DFT results

[r²SCAN+rVV10] Y3SiTe6 (#10): volume of the conventional unit cell (20 atoms) = 678.2 Å³, volume per atom = 33.91 Å³
[r²SCAN] K6Li16Au7 (#225): volume of the conventional unit cell (116 atoms) = 2558 Å³, volume per atom = 22.05 Å³